compound	space group	system	method	Sommerfeld constant [mJ/(mol K²)]
YMnPdSi2	I-4m2	-	PBEsol+DMFT	17.505
Hf2Mo	Cmcm	on the lattice of Ta2Mo	PBEsol+DMFT	9.180
Ti5C2N3	Immm	+3% biaxial strain in the (001) plane, other dimensions held	PBEsol+DMFT	10.19
Ti2Co5NiAl4	I4/mmm	-	PBEsol+DMFT	30.78